Simulation summary

trigonal CuScS₂ (space group P3m1, No. 156), S interstitial by DFT-HSE06 (remark: further charges may be stable) -> transition level above valence band (0/-2) 1.61 eV, transition level below conduction band (0/-2) 0.29 eV
cubic ZrZn₃ (space group Pm3̄m, No. 221), neutral Zn-on-Zr antisite defect, calculated in a cell of 32 atoms by DFT-HSE06 -> density of states within about 0.4 eV of the Fermi level 0.499 states/eV per atom